PuRhIrGe2 (I-4m2) / r2SCAN / atomic volume: 17.9 Å³ per atom